formula  symmetry  theory  result
nitrogen  P4₂/mnm, #136  r2SCAN+rVV10  unit-cell volume (4 atoms) 80.64 Å³; volume per atom 20.16 Å³
Al₅PtCu₄  P4/mmm, #123  DFT-PBEsol  cell volume 132.4 Å³; number of atoms in the cell 10
antifluorite sodium selenide  -  BLYP  unit cell volume 330.5 Å³; number of formula units Z 4; volume per atom 27.54 Å³
Sn₄Rh₄Ca₃Sr  I4mm, #107  DFT-PBEsol  cell volume 557.3 Å³; number of formula units Z 2; volume per atom 23.22 Å³
IrCo  P4/mmm, #123  DFT-PBEsol  unit cell volume 24.33 Å³; number of atoms in the cell 2
ordered ScAs₀.₂₅Sb₀.₇₅  Cmmm, #65  DFT-HSE06  unit cell volume 384.2 Å³; number of atoms in the cell 16
GaZnFe₆  R3̄m, #166  DFT-r2SCAN  volume of the conventional unit cell (hexagonal axes, 24 atoms) 292.8 Å³
HfCd₆O₈  Fm3̄m, #225  DFT-r2SCAN  cell volume V 827.4 Å³; number of formula units Z 4
Y4AuAsSe2  Imma  PET-OMAD-S (machine-learned potential)  volume of the unit cell 761.2 Å³; number of atoms in the cell 32; volume per atom 23.79 Å³
CTeO₅  P1̄, #2  r2SCAN+rVV10  unit-cell volume 884.8 Å³; number of formula units Z 10
Hg₂Cd₄STe₅  P3m1, #156  DFT-r2SCAN  cell volume V (Z = 1) 404.0 Å³
FeVSe4  Cm  r2SCAN+rVV10  unit-cell volume 235.0 Å³; number of formula units Z 2